Calculated properties

When α-Y2Si2O7 (P-1) is calculated with r2SCAN meta-GGA, the longest distance from Y to its first shell of neighbours is 2.765 Å.